DFT results

r2SCAN+SOC gives PdPtMgSi (F-43m) a conventional cell volume (16 atoms) of 230.3 Å³. r2SCAN gives SnAgLu (P63mc) a conventional cell volume of 136.7 Å³, a number of formula units Z of 2 and a volume per atom of 22.78 Å³. SevenNet-0+D3(BJ) (machine-learned potential) predicts that In3AlO6 (R3) has a conventional cell volume (hexagonal axes) of 353.6 Å³, a number of formula units Z of 3 and a volume per atom of 11.79 Å³. PET-MAD-S 1.6 (machine-learned potential) gives SnAg4Ba2As3 (P-4m2) a conventional cell volume of 243.0 Å³, a number of formula units Z of 1 and a volume per atom of 24.30 Å³.